Q: What does r2SCAN give for La2FeGa6 in Fm-3m?
A: The volume of the conventional unit cell (Z = 4) is 721.4 Å³.

Q: What does SevenNet-0 (machine-learned potential) give for MnGaGe in I4/mmm, no. 139?
A: The volume of the conventional unit cell (Z = 4) is 185.2 Å³ and the volume per atom is 15.43 Å³.

Task: estimate the HSE06 result for Ba₃Sn₂O₇ in I4/mmm, no. 139.
Answer: volume of the conventional unit cell (24 atoms) 368.4 Å³

Task: estimate the r2SCANh result for Cr₂ReO₅ in C2/c, no. 15.
Answer: volume of the conventional unit cell 333.4 Å³ and number of atoms in the cell 32

Task: estimate the r2SCAN+D3(BJ)-ATM result for In₃Ga₄P₂As₅ in Cm, no. 8.
Answer: volume of the conventional unit cell 673.9 Å³ and number of atoms in the cell 28

Q: What does PBEsol give for AuCrS₂ in R-3m, no. 166 (remark: not the ground state)?
A: The volume of the conventional unit cell (hexagonal axes) is 197.1 Å³ and the number of formula units Z is 3.

Task: estimate the PBE+D3(BJ) result for NbW₂MoS₈ in P-6m2, no. 187.
Answer: volume of the conventional unit cell 211.6 Å³ and number of atoms in the cell 12

Task: estimate the r2SCAN+rVV10 result for NaGeCl₃ in Pnma, no. 62.
Answer: volume of the conventional unit cell (20 atoms) 490.2 Å³

Q: What does r2SCAN+rVV10 give for OsSbTe in P2₁/c, no. 14?
A: The volume of the conventional unit cell (12 atoms) is 268.3 Å³.

Task: estimate the PBEsol result for IrPSe in Pmn21.
Answer: volume of the conventional unit cell 101.0 Å³ and number of atoms in the cell 6

Task: estimate the vdW-DF2 result for HfPtGe in Pnma, no. 62.
Answer: volume of the conventional unit cell 221.4 Å³ and number of formula units Z 4

Q: What does r2SCAN give for Rh5Sn3 in Pbam?
A: The volume of the conventional unit cell is 255.7 Å³, the number of atoms in the cell is 16 and the volume per atom is 15.98 Å³.

Task: estimate the SevenNet-0 (machine-learned potential) result for Ca₄PbSeI₂ in P2/m, no. 10 (remark: doubtful: it relaxed to a cell whose proportions differ from the given one's by over 8%).
Answer: volume of the conventional unit cell 263.6 Å³ and number of formula units Z 1

Q: What does HSEsol give for Y7Cu16Sc8BTe32 in Cm?
A: The volume of the conventional unit cell (128 atoms) is 3380 Å³ and the volume per atom is 26.41 Å³.

Task: estimate the r2SCAN0 result for KZn₇Pd₇TaF₄₈ in P1, no. 1.
Answer: volume of the conventional unit cell 803.2 Å³, number of atoms in the cell 64 and volume per atom 12.55 Å³

Q: What does B3LYP give for titanium tetrachloride (TiCl₄) in P2₁/c, no. 14 (remark: it relaxed far from the starting structure)?
A: The volume of the conventional unit cell (20 atoms) is 2764 Å³.

Q: What does r2SCAN+rVV10 give for BaSr₂Al₂P₄ in C2/m, no. 12?
A: The volume of the conventional unit cell is 489.4 Å³ and the number of atoms in the cell is 18.

Q: What does HSE06 give for MoCoIr₂ in P4/mmm, no. 123?
A: The volume of the conventional unit cell (4 atoms) is 53.09 Å³ and the volume per atom is 13.27 Å³.

Task: estimate the PBEsol+U result for MgZnO₂ in I4₁/amd, no. 141.
Answer: volume of the conventional unit cell 143.9 Å³ and number of formula units Z 4

Task: estimate the HSE06 result for Ta7Ir in Im-3m.
Answer: volume of the conventional unit cell (16 atoms) 276.8 Å³

Task: estimate the r2SCAN+D3(BJ) result for Bi3SbS4Br4 in P1.
Answer: volume of the conventional unit cell 334.8 Å³ and number of atoms in the cell 12

Q: What does PET-OMAD-S (machine-learned potential) give for wurtzite boron phosphide?
A: The volume of the conventional unit cell is 46.22 Å³ and the number of atoms in the cell is 4.

Task: estimate the r2SCAN+rVV10 result for C₁₄H₉BrN₂ in P2₁, no. 4.
Answer: volume of the conventional unit cell 537.7 Å³, number of formula units Z 2 and volume per atom 10.34 Å³

Task: estimate the r2SCAN+rVV10 result for Rb₂NaP in P6₃/mmc, no. 194.
Answer: volume of the conventional unit cell (8 atoms) 264.4 Å³ and volume per atom 33.05 Å³